Simulation summary

[PET-OMat-S+D3(BJ) (machine-learned potential)] In3GaB2Sb6 (space group P3m1): cell volume V (12 atoms) = 332.6 Å³
[DFT-r2SCAN] Ca₇InNb₈F₄₈ (space group P1̄): cell volume V = 1165 Å³, number of formula units Z = 1
[PET-OMAD-S (machine-learned potential)] Ge2ZrSiN4 (space group I-4): cell volume V = 222.5 Å³, number of atoms in the cell = 16
[DFT-r2SCAN] Sr₂Ni₃CuAs₄ (space group P4̄m2): cell volume V (10 atoms) = 174.8 Å³
[DFT-r2SCAN] Na₂TlBi₅ (space group I4/mmm): cell volume V (16 atoms) = 480.3 Å³
[DFT-r2SCAN] V₄ZnSi₃ (space group C2/m): cell volume V = 1682 Å³, number of atoms in the cell = 128, volume per atom = 13.14 Å³
[DFT-r2SCAN] CaCo₂Zn₃ (space group P6/mmm): cell volume V = 96.24 Å³, number of formula units Z = 1, volume per atom = 16.04 Å³
[DFT-r2SCAN] Ti₄Cr₃Mn₅ (space group Amm2): cell volume V = 333.1 Å³, number of formula units Z = 2
[PET-OMat-S (machine-learned potential)] RbAg₂AuS₂ (space group C2/m): cell volume V = 370.4 Å³, number of formula units Z = 2, volume per atom = 30.87 Å³
[r²SCAN+rVV10] Mg₃TiSe₅ (space group P3̄m1): cell volume V (72 atoms) = 1515 Å³
[r²SCAN+rVV10] TeOF₂ (space group P2₁): cell volume V = 233.9 Å³, number of formula units Z = 4
[rev-vdW-DF2] InYAl₂N₄ (space group P4̄2m): cell volume V = 108.8 Å³, number of formula units Z = 1
[DFT-HSE06] rock-salt yttrium nitride (space group Fm3̄m): cell volume V = 116.4 Å³, number of atoms in the cell = 8
[r²SCAN+U] MnGeCl4 (space group Fdd2): cell volume V (Z = 8) = 1165 Å³, volume per atom = 24.28 Å³
[mBEEF] wurtzite MgO (space group P63mc): cell volume V (4 atoms) = 46.98 Å³
[DFT-r2SCAN] cristobalite-type aluminum phosphate (space group I4̄): cell volume V = 184.6 Å³, number of formula units Z = 2, volume per atom = 15.38 Å³
[DFT-r2SCAN] ErFeZn₂ (space group P1̄): cell volume V = 1383 Å³, number of formula units Z = 20
[DFT-HSE06] AgCuBeSiTe₄ (space group I4̄): cell volume V (Z = 2) = 425.6 Å³
[DFT-PBEsol] Na₃AsS₂Se₂ (space group P2₁): cell volume V = 365.6 Å³, number of atoms in the cell = 16, volume per atom = 22.85 Å³
[DFT-PBE] rock-salt germanium monosulfide: cell volume V (8 atoms) = 160.2 Å³, volume per atom = 20.03 Å³
[MEAM (force field)] MnCo₇ (space group P4/mmm): cell volume V (8 atoms) = 88.88 Å³, volume per atom = 11.11 Å³
[DFT (LDA)] silver bismuth sulfide (space group R3̄m): cell volume V (hexagonal axes, Z = 3) = 247.3 Å³, volume per atom = 20.61 Å³
[DFT-r2SCAN] β-cristobalite-like carbon dioxide: cell volume V (Z = 4) = 90.71 Å³, volume per atom = 7.559 Å³
[r²SCAN+rVV10] La₂CuSbS₅ (space group Ima2): cell volume V (Z = 4) = 848.5 Å³